Calculated properties

| Compound | Space group | Method | Remark | Result |
|---|---|---|---|---|
| Cr2PO4I | P21/c | r²SCAN+U | - | atomic volume 15.4 Å³ per atom |
| Y2Pd5Ag | I4/mmm | DFT (r2SCAN) | - | 400–700 nm absorption cross section per volume of a sphere in water in the small-particle limit 11 μm²/μm³; 700–1350 nm absorption cross section per volume of a sphere in water in the small-particle limit 2.7 μm²/μm³ |
| Cd3Te2Cl2 | I213 | PBEsol+D3 | without LO-TO splitting | top zone-centre optical mode 210 cm⁻¹ |
| LiK2GeBr5 | Cmc21 | r²SCAN+rVV10 | - | avg. Bader vol. (K) 21.4 Å^3; avg. Bader vol. (Li) 3.8 Å^3; avg. Bader vol. (Ge) 18.1 Å^3; avg. Bader vol. (Br) 39.9 Å^3 |